Calculated properties

EAM (force field) run on ω-Zr [#191] finished: cell volume = 70.34 Å³, number of atoms in the cell = 3
r2SCAN run on CaTi2O4 [#63] finished: volume of the conventional unit cell = 301.2 Å³, number of atoms in the cell = 28
rev-vdW-DF2 run on 1T-TiSe2 [P-3m1] finished: unit-cell volume = 64.19 Å³, number of atoms in the cell = 3
PBEsol run on SnO2 [Fd-3m] finished: conventional cell volume (Z = 8) = 691.8 Å³
r2SCAN+U run on Fe3Nb(PO4)6 [#146] finished: cell volume V (hexagonal axes, Z = 3) = 1385 Å³
PBEsol run on Y2ZnSe4 [Fd-3m] finished: volume of the conventional unit cell (56 atoms) = 1464 Å³
r2SCAN run on Hf4CrZn3 [#123] finished: volume of the unit cell (8 atoms) = 140.6 Å³
PBEsol run on Cs3AuO [P63/mmc] finished: conventional cell volume (10 atoms) = 360.6 Å³